Calculated properties

With r2SCAN+rVV10, we obtain for Bi4 Ca1 Sc1 Y2 (#10) an energy above hull of 50 meV/atom, a cohesive energy of 4.13 eV/atom, a states at Fermi level of 0.32 per eV per atom, an unenhanced Sommerfeld coefficient of 6.08 mJ/(mol K²), a density of 7.48 g/cm³ and a formation energy with spin-orbit coupling of -0.978 eV/atom.
Calculations on Al5 La1 Rh2 (#71) with r2SCAN yield an energy above hull of 40 meV/atom, a cohesive energy of 4.93 eV/atom, a states at Fermi level of 0.42 per eV per atom, an unenhanced Sommerfeld coefficient of 7.84 mJ/(mol K²) and a density of 5.45 g/cm³.
Calculations on full-Heusler ScPd2Pb with r2SCAN yield an energy above hull of 9 meV/atom, a cohesive energy of 4.46 eV/atom, a states at Fermi level of 0.44 per eV per atom, an unenhanced Sommerfeld coefficient of 4.16 mJ/(mol K²), a density of 10.56 g/cm³ and a formation energy with spin-orbit coupling of -0.680 eV/atom.
With r2SCAN, we obtain for Ca2Au3Sb (Fmmm) an energy above hull of 40 meV/atom, a cohesive energy of 3.63 eV/atom, a states at Fermi level of 0.36 per eV per atom, an unenhanced Sommerfeld coefficient of 5.04 mJ/(mol K²), a density of 9.08 g/cm³ and a formation energy with spin-orbit coupling of -0.804 eV/atom.
Calculations on Y6AsP3Se2 (C2/m) with r2SCAN yield an energy above hull of 0.0 meV/atom, a cohesive energy of 5.56 eV/atom, a states at Fermi level of 0.28 per eV per atom, an unenhanced Sommerfeld coefficient of 7.8 mJ/(mol K²) and a density of 5.05 g/cm³.
With r2SCAN, we obtain for B1 Fe2 Si2 Y1 (#123) an energy above hull of 80 meV/atom, a cohesive energy of 5.29 eV/atom, a states at Fermi level of 0.36 per eV per atom, an unenhanced Sommerfeld coefficient of 5.04 mJ/(mol K²) and a density of 5.49 g/cm³.
Calculations on Fe1 Ir2 (#141) with r2SCAN yield an energy above hull of 49 meV/atom, a cohesive energy of 6.40 eV/atom, a states at Fermi level of 0.74 per eV per atom, an unenhanced Sommerfeld coefficient of 5.19 mJ/(mol K²), a density of 17.84 g/cm³ and a formation energy with spin-orbit coupling of -0.097 eV/atom.
Calculations on Ge3 Ta2 Zr3 (#193) with r2SCAN yield an energy above hull of 33 meV/atom, a cohesive energy of 6.32 eV/atom, a states at Fermi level of 0.54 per eV per atom, an unenhanced Sommerfeld coefficient of 10.16 mJ/(mol K²), a density of 9.59 g/cm³ and a formation energy with spin-orbit coupling of -0.744 eV/atom.